Rb5H4Cl [Immm] by r2SCAN+rVV10 => m_e* 0.65 mₑ
CuO9P3 [#19] by r²SCAN => m_e* 6.60 mₑ
Al2SSe2 [#9], +0.5% strain applied along the [001] axis by PBEsol => m_e* 0.22 mₑ
C6H8N2O3 [C2/c], at 6 GPa by rVV10 => m_e* 2.55 mₑ
hexagonal boron nitride, -3.6% strain applied along the [1-100] axis by GFN1-xTB (tight binding) => m_e* 0.71 mₑ
lithium aluminum selenide (LiAlSe2) [#115] by LDA => m_e* 0.19 mₑ
NaMnBr3 [Ama2] by r2SCAN+U+rVV10 => m_e* 0.63 mₑ
tricalcium tungstate (Ca3WO6) [#12] by AK13 (remark: doubtful) => m_e* 1.53 mₑ
Al2As2InP [#119] by WC => m_e* 0.10 mₑ
BaFe2GdO5 [#51] by r2SCAN+U => m_e* 1.20 mₑ
GeNbO6Sc [#102] by r²SCAN => m_e* 1.40 mₑ
Sr4Rh2TiO9 [P321] by r²SCAN => m_e* 4.80 mₑ
Cl7FGe2Sn [#8] by vdW-DF-cx (remark: doubtful) => m_e* 0.97 mₑ
LiNiScSi [#216] by r²SCAN => m_e* 0.94 mₑ
Be2CdHgTe4 [#156] by PBEsol => m_e* 0.08 mₑ
CsLaSe3Zn [#63] by r2SCAN+rVV10 => m_e* 0.41 mₑ